* Co3Ru3NbTa in No. 99: WC density of states within about 0.2 eV of the Fermi energy 1.099 states/eV per atom
* PrAu2In4 in Pnma: DFT-r2SCAN occupation n_5p per In atom 2.1, barycentre of the filled part of the In 5p band referenced to the Fermi energy -3.38 eV
* Sn2InCo in No. 65: DFT-r2SCAN magnetic moment 0.00 μB/atom
* CoPdO3 in R-3: r²SCAN+U shifted to the HSE06 gap real part of the refractive index at 589 nm with the electric field perpendicular to c 3.68, refractive index along the c axis at 589 nm 3.56
* GaZnSc4 in No. 11: DFT-r2SCAN CIELAB lightness L* 76, colour parameter a* 1, color parameter b* 2, colour coordinate C* (CIELAB) 3
* AlNiLu in No. 189: DFT-r2SCAN magnetic moment 0.00 μB/atom
* C6H6Br2N2O in No. 2: N12 (remark: doubtful) electron effective mass m* 5.89 mₑ
* tungsten/CdZnTe2(110) interface: r²SCAN with HSE06 band edges (remark: this method failed a lab check: a barrier's change between two contacts on one III–V crystal; this method failed a lab check: a barrier's change between two nitrides or other such compounds on Si or Ge) Schottky barrier Φ_n 0.271 eV, Schottky barrier Φ_p 1.21 eV
* Al2PBi in I-42d: rev-vdW-DF2 calculated bandgap 0.96 eV
* Al2NiTi in No. 63: DFT-r2SCAN electron-phonon resistivity at 300 K 29.7 uOhm cm
* WPt2Ge3 in Pmc21: DFT-r2SCAN ρλ along the worst axis 51.0 ×10⁻¹⁶ Ω m²
* yttrium(0001)/1L lead iodide: r²SCAN+rVV10 (remark: the sheet didn't stay whole) work per unit area to rigidly separate the interface 3.278 J/m2, interfacial separation d_int 2.336 angstrom, WF of the contact 3.384 eV, vacuum level shift on adding the 2D layer 1.616 eV
* MoLa3C3 in No. 63: DFT-r2SCAN occupation n_5d per La atom 2.0, occupation n_4f per La atom 0.2, barycentre of the filled part of the La 4f band referenced to the Fermi energy -1.98 eV, occupation n_4d per Mo atom 4.9, occupation n_2p per C atom 3.2, barycentre of the filled part of the C 2p band referenced to the Fermi energy -2.30 eV
* V3TlO8 in No. 11: DFT-r2SCAN incompressibility 32 GPa
* Pd4Se in No. 43: DFT-r2SCAN unscreened Drude plasma energy 2.64 eV, smallest eigenvalue of the unscreened plasma frequency tensor 1.95 eV, Q_LSP (−ε′/ε″) at 633 nm 0.27, total solar absorptance of an opaque surface 39 %, VLT (10 nm film) 25 %, hyperbolic bandwidth 0.00 eV
* SrCu2O4 in I41/a: DFT-r2SCAN E_form -1.47 eV per atom
* MnTa2Te4 in C2/m: DFT-HSE06 calculated bandgap 0.00 eV
* elemental nitrogen (N) in No. 71: TASK energy at which optical absorption first reaches 10 per micrometre 10.01 eV, reflectance at 589 nm 2.074 %, n(589 nm) 1.337, Im(ñ) at 589 nm 0.000, n(193 nm) 1.423, Im(ñ) at 193 nm 0.000; vs measured: N2 (solid): refractive index 1.22 (4 K)
* MgCa3BaTe5 in No. 8: DFT-PBEsol harmonic mean of the directional hole effective masses 0.342 mₑ
* AuCdRbS2(100) surface in No. 54: DFT-r2SCAN (remark: may be polar) surface energy γ 0.78 J/m2
* Zr2Sn in I4/mmm: r²SCAN+rVV10 volume per atom 22.3 A^3/atom
* Y6C2TeSe3 in No. 12: DFT-r2SCAN C_abs/V of a small sphere in water (400–700 nm) 10 μm²/μm³, C_abs/V of a small sphere in water (700–1350 nm) 11 μm²/μm³
* GaZnGeAs3 in No. 17: DFT-r2SCAN magnetic moment 0.00 μB/atom
* FePt5 in C2/m: DFT-r2SCAN (remark: metallic, and in good metals electrons carry most of the heat) bulk-to-shear modulus ratio 2.99, longitudinal sound velocity v_L 4.36 km s⁻¹, transverse speed of sound 2.10 km s⁻¹, Debye-averaged speed of sound 2.36 km s⁻¹, Debye temperature 285 K, amorphous limit of the lattice thermal conductivity 0.79 W/m·K
* CsNa2As in Pmmn: r²SCAN+rVV10 hull distance 4 meV atom⁻¹, cohesive energy per atom 2.04 eV per atom, volumetric mass density 3.18 g/cc
* W2MoS6 in P3m1: r²SCAN and r²SCAN+rVV10 ε_s 10.5
* wurtzite GaN in P63mc, Be on Ga's site next to Ca on Ga's site: DFT-HSE06 (remark: the host may rearrange around Be_Ga–Ca_Ga(+1)) net spin magnetic moment m_s at defect charge +1 1 μ_B
* amorphous B2Hf2O7/4H-SiC: r²SCAN with hybrid band edges (remark: a learned potential made the glass) valence band discontinuity (barrier for holes) 2.45 eV
* hafnium dioxide (HfO2), gold interstitial migration, monoclinic, 3+ charge state: RPA+ on HSE06's orbitals (remark: In earlier runs, with structures that HSE06 relaxed itself, its barrier was 3.87 eV, so r2SCAN's may not suit this or the later methods; this method missed its lab check) migration barrier in all three dimensions 4.08 eV
* Pd2La3Ge7 in No. 10: DFT-r2SCAN nearest-neighbour Pd–Ge distance 2.48 angstrom, closest Ge–Ge contact distance 2.59 angstrom, nearest-neighbour La–Ge distance 3.12 angstrom
* ZnPd5CoS2 in No. 119: DFT-r2SCAN volumetric mass density 8.70 g/cc, signed distance to the hull of all other phases (positive above) 70 meV atom⁻¹, cohesive energy per atom 3.95 eV per atom, N(E_F) 0.56 per eV per atom
* PaOAt3 in No. 12: r²SCAN+rVV10 occupation n_6d per Pa atom 2.0, centre of gravity of the occupied Pa 6d states with respect to the top of the valence band -3.60 eV, occupation n_5f per Pa atom 1.6, centre of gravity of the occupied Pa 5f states with respect to the top of the valence band -2.20 eV, occupation n_2p per O atom 4.5, centre of gravity of the occupied O 2p states with respect to the top of the valence band -5.23 eV